Computed values

AcAl2 (Imma); DFT (r2SCAN); net moment 0.00 μB/formula unit
CuBe18BSe20 (I-42m); hybrid DFT (HSE06); magnetic moment 0.00 μB/formula unit
NaVSi2O6 (C2/c); SCAN (remark: in its own antiferromagnetic order); magnetic moment 0.00 μB/formula unit
PtOF2 (C2/m); r2SCAN+D4 (remark: the magnetic order is undecided); net magnetic moment 0.00 μB/formula unit